First-principles data

Crystal, Symmetry, Case, Method, "DMFT magnetic-ion character of the band-edge states (lesser of the two edge values, 0 if there is no gap or a broad band defines it) [%]"
cubic Cu₂NiO₄, "Fd3̄m, No. 227", "double counting: fixed, kelvin: 600", PBEsol+DMFT at 600 K with a fixed double counting, 0.0